Calculated properties

| compound | space group | functional | result |
|---|---|---|---|
| SrLiSeF | P4/nmm | WC | cell volume V (8 atoms) 149.8 Å³ |
| BeLa$_7$Ca$_{16}$Sb$_8$O$_{48}$ | P1 | r²SCAN | conventional cell volume 1106 Å³; number of atoms in the cell 80 |
| Ga$_2$Ge$_2$O$_7$ | C2/c | r²SCAN | unit-cell volume (Z = 4) 531.8 Å³; volume per atom 12.09 Å³ |
| InAlPAs | R3m | SevenNet-0 (machine-learned potential) | cell volume (hexagonal axes, 12 atoms) 299.1 Å³ |